PET-OMat-S (machine-learned potential) gives Hg2La (space group No. 191) a volume of the conventional unit cell (Z = 1) of 81.21 Å³. vdW-DF2 gives SrCaSn2Te4 (space group P2/m) a unit cell volume (8 atoms) of 301.2 Å³ and a volume per atom of 37.65 Å³. DFT (PBEsol) predicts that Si7C (space group No. 215) has a unit cell volume (8 atoms) of 137.5 Å³. DFT (r2SCAN) predicts that Ni3Sc2Ge4 (space group No. 64) has a unit cell volume (Z = 4) of 528.1 Å³. r2SCAN+rVV10 predicts that CdAsCl (space group No. 11) has a cell volume V (6 atoms) of 147.5 Å³. DFT (r2SCAN) gives Ti3CuO3 (space group No. 221) a volume of the unit cell of 75.04 Å³ and a number of formula units Z of 1. HISS gives Ni2AlFe3 (space group No. 156) a cell volume V of 77.14 Å³ and a number of formula units Z of 1. DFT (r2SCAN) predicts that α-Sn (space group Fd-3m) has a conventional cell volume of 281.4 Å³ and a number of atoms in the cell of 8. r2SCAN0 gives GaHgZnNaO4 (space group No. 82) a unit cell volume (Z = 2) of 215.1 Å³ and a volume per atom of 13.45 Å³. PET-OMat-S (machine-learned potential) predicts that CoRb3F6 (space group No. 139) has a unit cell volume of 388.1 Å³, a number of atoms in the cell of 20 and a volume per atom of 19.40 Å³. DFT (PBEsol) predicts that LiLaTa2O7 (space group I-4m2) has a unit cell volume (Z = 2) of 294.8 Å³. SevenNet-l3i5 (machine-learned potential) predicts that VSi2C3 (space group No. 8) has a unit-cell volume (Z = 4) of 259.2 Å³.